Calculated properties

Au5Zn4Al (P4/mmm) | SCAN+rVV10 | density of states N(E) averaged over approximately EF ± 0.2 eV: 0.227 states/eV per atom
IrRh2Pt (I4/mmm) | PBEsol | density of states N(E) averaged over approximately EF ± 0.2 eV: 1.159 states/eV per atom | ⟨vF⟩: 4.550 10⁵ m/s | shear modulus (VRH average): 175.8 GPa | aggregate Young's modulus Y (VRH): 445.5 GPa | c11: 500.2 GPa | c12: 233.7 GPa
IrAgCuGa (F-43m) | r²SCAN+rVV10+SOC | density of states N(E) averaged over approximately EF ± 0.2 eV: 0.353 states/eV per atom | ⟨vF⟩: 7.310 10⁵ m/s
BaMg3 (P63/mmc), (10-11) surface, 8.2 Å film | optPBE-vdW (remark: doubtful) | density of states N(E) averaged over approximately EF ± 0.2 eV: 0.963 states/eV per atom
W6PtRh (P4/mmm), at 4.5 GPa | r2SCAN | density of states N(E) averaged over approximately EF ± 0.2 eV: 0.828 states/eV per atom
AgInSe2 (R-3m), +1.5% biaxial strain in the (11-20) plane | LDA | density of states N(E) averaged over approximately EF ± 0.2 eV: 0.379 states/eV per atom | ⟨vF⟩: 4.580 10⁵ m/s | E_strained − E_unstrained: 3.481 meV/atom | mean in-plane stress σ∥ (positive = tensile): 1.701 GPa
Fe2Co3Pd4 (C2/m) | r2SCAN | density of states N(E) averaged over approximately EF ± 0.2 eV: 0.528 states/eV per atom | electron spin polarization in an energy window around EF: -60.72 % | highest spin magnetic moment among all atomic sites: 3.307 Bohr magnetons
Ir3Ni2Cu (P4mm) | vdW-DF-C09 | density of states N(E) averaged over approximately EF ± 0.2 eV: 1.444 states/eV per atom
Si (silicon) (Pm-3m), +2.25% biaxial strain in the (001) plane | LDA | density of states N(E) averaged over approximately EF ± 0.2 eV: 0.440 states/eV per atom | ⟨vF⟩: 12.93 10⁵ m/s
InAlPSb (P2_1/m) | SG4 | density of states N(E) averaged over approximately EF ± 0.2 eV: 0.331 states/eV per atom
In2O (indium suboxide) (P-3m1) | LDA | density of states N(E) averaged over approximately EF ± 0.2 eV: 0.188 states/eV per atom | ⟨vF⟩: 6.445 10⁵ m/s
Fe6GaTl (P4/mmm), +1.5% biaxial strain in the (001) plane, other dimensions held | HSE06 | density of states N(E) averaged over approximately EF ± 0.2 eV: 0.417 states/eV per atom | electron spin polarization in an energy window around EF: -40.06 % | highest spin magnetic moment among all atomic sites: 3.020 Bohr magnetons
LiCaRuGa3 (R3m) | LDA | density of states N(E) averaged over approximately EF ± 0.2 eV: 0.625 states/eV per atom
Mg2ScAg (F-43m) | r²SCAN+SOC | density of states N(E) averaged over approximately EF ± 0.2 eV: 0.547 states/eV per atom | ⟨vF⟩: 4.315 10⁵ m/s
Ca3Ag2Ga (P4/mmm) | revTPSS | density of states N(E) averaged over approximately EF ± 0.2 eV: 0.609 states/eV per atom
LaNiCu2 (P-1), (001) surface, 18.0 Å film | AM05 | density of states N(E) averaged over approximately EF ± 0.2 eV: 0.627 states/eV per atom